Simulation summary

LaYRuCu (space group F-43m) | DFT (r2SCAN) | energy above hull 94 meV/atom | cohesive energy 4.76 eV/atom | states at Fermi level 0.65 per eV per atom | unenhanced Sommerfeld coefficient 6.12 mJ/(mol K²) | density 7.55 g/cm³
ScAgAu2 (space group Pmmn, No. 59) | DFT (r2SCAN) | energy above hull 77 meV/atom | cohesive energy 4.01 eV/atom | states at Fermi level 0.44 per eV per atom | unenhanced Sommerfeld coefficient 4.16 mJ/(mol K²) | density 12.59 g/cm³ | formation energy with spin-orbit coupling -0.591 eV/atom
HfCo8Zn3 (space group P3m1) | DFT (r2SCAN) | energy above hull 83 meV/atom | cohesive energy 4.08 eV/atom | states at Fermi level 0.83 per eV per atom | unenhanced Sommerfeld coefficient 23.5 mJ/(mol K²) | density 9.38 g/cm³ | formation energy with spin-orbit coupling -0.032 eV/atom
Ca3Pt7Zn2 (space group R-3m, No. 166) | DFT (r2SCAN) | energy above hull 16 meV/atom | cohesive energy 4.99 eV/atom | states at Fermi level 0.51 per eV per atom | unenhanced Sommerfeld coefficient 14.5 mJ/(mol K²) | density 12.33 g/cm³ | formation energy with spin-orbit coupling -0.882 eV/atom
Cu3Au-type HfPt3 | DFT (r2SCAN) | energy above hull 0.0 meV/atom | cohesive energy 7.00 eV/atom | states at Fermi level 0.05 per eV per atom | unenhanced Sommerfeld coefficient 0.44 mJ/(mol K²) | density 19.72 g/cm³ | formation energy with spin-orbit coupling -1.120 eV/atom [measured: HfPt3 (P63/mmc): formation enthalpy = -513 kJ/mol (298 K)]
HfRh2Ag (space group P4/mmm, No. 123) | DFT (r2SCAN) | energy above hull 106 meV/atom | cohesive energy 5.59 eV/atom | states at Fermi level 0.85 per eV per atom | unenhanced Sommerfeld coefficient 8.00 mJ/(mol K²) | density 12.96 g/cm³ | formation energy with spin-orbit coupling -0.564 eV/atom
Ta3Ga2C (space group P4132, No. 213) | DFT (r2SCAN) | energy above hull 50 meV/atom | cohesive energy 6.64 eV/atom | states at Fermi level 0.24 per eV per atom | unenhanced Sommerfeld coefficient 3.36 mJ/(mol K²) | density 13.28 g/cm³ | formation energy with spin-orbit coupling -0.453 eV/atom
Ti3NbZn8 (space group P3m1, No. 156) | DFT (r2SCAN) | energy above hull 21 meV/atom | cohesive energy 2.94 eV/atom | states at Fermi level 0.38 per eV per atom | unenhanced Sommerfeld coefficient 10.8 mJ/(mol K²) | density 7.12 g/cm³
CrMnFe (space group I4mm) | DFT (r2SCAN) | energy above hull 95 meV/atom | cohesive energy 3.70 eV/atom | states at Fermi level 0.42 per eV per atom | unenhanced Sommerfeld coefficient 2.97 mJ/(mol K²) | density 7.13 g/cm³
ordered Y3AsTe0.5S1.5 (space group C2/m, No. 12) | DFT (r2SCAN) | energy above hull 40 meV/atom | cohesive energy 5.46 eV/atom | states at Fermi level 0.32 per eV per atom | unenhanced Sommerfeld coefficient 4.50 mJ/(mol K²) | density 5.31 g/cm³ | formation energy with spin-orbit coupling -1.996 eV/atom
GdNi2GeSi (space group I4mm) | DFT (r2SCAN) | energy above hull 0.0 meV/atom | cohesive energy 5.14 eV/atom | states at Fermi level 0.66 per eV per atom | unenhanced Sommerfeld coefficient 7.75 mJ/(mol K²) | density 8.02 g/cm³
ScZr2Ru2 (space group Cmcm, No. 63) | DFT (r2SCAN) | energy above hull 26 meV/atom | cohesive energy 6.17 eV/atom | states at Fermi level 0.41 per eV per atom | unenhanced Sommerfeld coefficient 4.85 mJ/(mol K²) | density 7.82 g/cm³
Ti4Au2Ga5 (space group P2/m, No. 10) | DFT (r2SCAN) | energy above hull 48 meV/atom | cohesive energy 4.07 eV/atom | states at Fermi level 0.44 per eV per atom | unenhanced Sommerfeld coefficient 11.3 mJ/(mol K²) | density 8.70 g/cm³ | formation energy with spin-orbit coupling -0.465 eV/atom
Pt2AlSn (space group P21/m) | DFT (r2SCAN) | energy above hull 76 meV/atom | cohesive energy 5.34 eV/atom | states at Fermi level 0.31 per eV per atom | unenhanced Sommerfeld coefficient 2.96 mJ/(mol K²) | density 12.34 g/cm³ | formation energy with spin-orbit coupling -0.751 eV/atom
Sn3SbAs2 (space group Fmm2, No. 42) | r2SCAN+rVV10 | energy above hull 22 meV/atom | cohesive energy 3.27 eV/atom | states at Fermi level 0.29 per eV per atom | unenhanced Sommerfeld coefficient 4.08 mJ/(mol K²) | density 6.62 g/cm³ | formation energy with spin-orbit coupling -0.044 eV/atom
Sr8NiIn2 (space group C2/m, No. 12) | DFT (r2SCAN) | energy above hull 99 meV/atom | cohesive energy 2.32 eV/atom | states at Fermi level 0.62 per eV per atom | unenhanced Sommerfeld coefficient 16.1 mJ/(mol K²) | density 3.39 g/cm³